{"compound": "NOTi3", "space_group": "#161", "method": "r²SCAN", "field gradient Vzz (Ti) [×10²¹ V/m²]": -3.85, "field gradient's asymmetry (Ti)": 0.88, "quadrupole coupling size (Ti) [MHz]": 23.0, "highest NQR line (Ti) [MHz]": 4.52, "field gradient Vzz (O) [×10²¹ V/m²]": -1.32, "field gradient's asymmetry (O)": 0.00}
{"compound": "Sr2Pd3Al5", "space_group": "Ibam", "method": "r²SCAN", "unscreened plasma energy of free electrons [eV]": 3.39, "least unscreened plasma energy over polarisations [eV]": 2.94, "lowest plasmon [eV]": 12.72, "plasmonic quality −ε1/ε2 at 633 nm": 1.1, "sunlight absorbed by an opaque piece [%]": 33, "daylight through a 10 nm film [%]": 40}